stack of two CrSBr monolayers by r²SCAN+rVV10 (remark: this method failed a lab check: normal stiffness) => normal stiffness 31.4 GPa/nm